* Zr-Ti-Au compound Zr3Ti2Au3 (P63/mcm, hexagonal): r2SCAN meta-GGA (remark: metallic, and in good metals electrons carry most of the heat) bulk modulus divided by modulus of rigidity 2.84, speed of sound (longitudinal) 4.43 km/s, vt 2.17 km/s, mean sound velocity vm 2.44 km/s, θ_Debye 271 K, theoretical minimum κL 0.68 W/(m K)
* CsCd(NO2)3 (R3, rhombohedral): r2SCAN meta-GGA bulk modulus divided by modulus of rigidity 2.43, speed of sound (longitudinal) 3.71 km/s, vt 1.91 km/s, mean sound velocity vm 2.14 km/s, θ_Debye 260 K, theoretical minimum κL 0.70 W/(m K)
* titanium molybdenum boride (TiMo2B2) (P4/mbm, tetragonal): r2SCAN meta-GGA (remark: metallic, and in good metals electrons carry most of the heat) bulk modulus divided by modulus of rigidity 1.37, speed of sound (longitudinal) 8.45 km/s, vt 5.14 km/s, mean sound velocity vm 5.68 km/s, θ_Debye 755 K, theoretical minimum κL 2.1 W/(m K)
* AgSb3Te4 (I4/mmm): r2SCAN+rVV10 (remark: metallic, and in good metals electrons carry most of the heat) bulk modulus divided by modulus of rigidity 2.99, speed of sound (longitudinal) 3.45 km/s, vt 1.66 km/s, mean sound velocity vm 1.86 km/s, θ_Debye 180 K, theoretical minimum κL 0.40 W/(m K)
* yttrium magnesium nitride (Y2MgN) (P63/mmc, hexagonal): r2SCAN meta-GGA (remark: metallic, and in good metals electrons carry most of the heat) bulk modulus divided by modulus of rigidity 1.89, speed of sound (longitudinal) 5.23 km/s, vt 2.92 km/s, mean sound velocity vm 3.25 km/s, θ_Debye 345 K, theoretical minimum κL 0.78 W/(m K)
* Hf-Ni-Pd compound Hf2Ni2Pd (P4/mbm, tetragonal): r2SCAN meta-GGA (remark: metallic, and in good metals electrons carry most of the heat) bulk modulus divided by modulus of rigidity 2.73, speed of sound (longitudinal) 4.55 km/s, vt 2.26 km/s, mean sound velocity vm 2.53 km/s, θ_Debye 302 K, theoretical minimum κL 0.81 W/(m K)
* CdSnSbAs (R3m, rhombohedral): r2SCAN+rVV10 (remark: metallic, and in good metals electrons carry most of the heat) bulk modulus divided by modulus of rigidity 2.47, speed of sound (longitudinal) 3.56 km/s, vt 1.83 km/s, mean sound velocity vm 2.04 km/s, θ_Debye 194 K, theoretical minimum κL 0.41 W/(m K)
* Sr-La-Zn compound SrLa2Zn (P4/mmm, tetragonal): r2SCAN meta-GGA (remark: metallic, and in good metals electrons carry most of the heat) bulk modulus divided by modulus of rigidity 1.75, speed of sound (longitudinal) 3.13 km/s, vt 1.78 km/s, mean sound velocity vm 1.98 km/s, θ_Debye 177 K, theoretical minimum κL 0.34 W/(m K)